DFT results

## Ag2Ga2SSe3 (P1, triclinic)
DFT (PBEsol) results
unit cell volume: 370.8 Å³
number of formula units Z: 2

## AlCrMoO6 (P42nm)
r2SCAN+U results
unit-cell volume (Z = 2): 179.1 Å³
volume per atom: 9.950 Å³